Compound	Symmetry	Method	Result
Al$_3$Ca$_3$In$_2$Zn	P$\bar{6}$2m	DFT (r2SCAN)	unit cell volume (Z = 1) 209.8 Å³
O$_2$Sn	P2$_1$/c	DFT (r2SCAN)	unit cell volume 666.4 Å³; number of atoms in the cell 48
tetragonal O$_2$Zr	-	mBEEF	unit cell volume 68.55 Å³; number of atoms in the cell 6
CsNiCl3-type Br$_3$CdCs	-	SevenNet-0 (machine-learned potential)	unit cell volume 372.2 Å³; number of atoms in the cell 10
TlHF2	R-3m	DFT (r2SCAN)	unit cell volume (hexagonal axes) 232.9 Å³; number of atoms in the cell 12
BaCF	C2/m	DFT (r2SCAN)	unit cell volume 258.0 Å³; number of atoms in the cell 12; volume per atom 21.50 Å³
Mn$_2$NbS$_6$	R$\bar{3}$	r²SCAN+rVV10	unit cell volume (hexagonal axes) 501.4 Å³; number of formula units Z 3
CrMnV$_4$	P4/mmm	PET-OMat-S (machine-learned potential)	unit cell volume (6 atoms) 75.16 Å³
MoO2	R3m	rev-vdW-DF2	unit cell volume (hexagonal axes) 102.3 Å³; number of atoms in the cell 9; volume per atom 11.37 Å³
LaScO3	P-6m2	PET-MAD-S 1.6 (machine-learned potential)	unit cell volume (5 atoms) 92.77 Å³
Li3Ni2SbO6	Fddd	r²SCAN+U	unit cell volume 896.6 Å³; number of atoms in the cell 96
AgLuOSe	P4/nmm	DFT (r2SCAN)	unit cell volume 142.1 Å³; number of formula units Z 2
blue bronze K$_3$Mo$_{10}$O$_{30}$	-	r²SCAN0	unit cell volume (86 atoms) 1203 Å³
NaHHf2O5	Cm	r²SCAN+D3(BJ)	unit cell volume (18 atoms) 225.4 Å³
AlCo$_2$Mo	Fm$\bar{3}$m	DFT-PBE	unit cell volume (Z = 4) 204.8 Å³
HfSe$_6$Zr$_2$	Immm	PET-OMat-S (machine-learned potential)	unit cell volume (18 atoms) 427.5 Å³; volume per atom 23.75 Å³